First-principles data

## Si0.72C0.28 glass (2.301 g/cc)
r²SCAN results
remark: a learned potential made the glass
ε(0): 15.773

## amorphous As6Se74S20
r²SCAN results
remark: a learned potential made the glass
ε(0): 7.58

## Al0.39Hf0.32Zr0.29O1.805 glass
r²SCAN results
remark: a learned potential made the glass
ε(0): 16.254

## S43Sb31Se26 glass
r²SCAN results
remark: a learned potential made the glass
ε(0): 19.2

## amorphous Si79Sr21 oxide
r²SCAN results
remark: a learned potential made the glass
ε(0): 5.658

## amorphous Hf66Al34 oxide
r²SCAN results
remark: a learned potential made the glass
ε(0): 16.361

## Si0.57B0.43O1.785 glass
r²SCAN results
remark: a learned potential made the glass
ε(0): 3.624

## amorphous Sn48Zn34W18 oxide
r²SCAN results
remark: a learned potential made the glass
ε(0): 13.696